Simulation summary

Mo3Zn2N (P4132, No. 213) by r2SCAN → unit cell volume (24 atoms) 310.6 Å³
La5Cu4P4O4Cl2 (I4/mmm, No. 139) by r2SCAN → unit cell volume 675.3 Å³, number of formula units Z 2
BaCaZn2Sn2 (Imm2, No. 44) by PET-OMat-S (machine-learned potential) → unit cell volume 698.0 Å³, number of atoms in the cell 24, volume per atom 29.08 Å³
Mg2ZrRh3 (P4/mmm, No. 123) by r2SCAN → unit cell volume 94.98 Å³, number of formula units Z 1, volume per atom 15.83 Å³
ScRhIn5 (P4/mmm, No. 123) by HSE06 → unit cell volume (7 atoms) 152.1 Å³
Au2Pd3In (P-6m2, No. 187) by HSE06 → unit cell volume 102.5 Å³, number of formula units Z 1, volume per atom 17.09 Å³
BaLa2Cd (P4mm, No. 99) by r2SCAN → unit cell volume (4 atoms) 153.9 Å³
Cd3In2GaP3Se3 (Cm, No. 8) by AM05 → unit cell volume (24 atoms) 621.8 Å³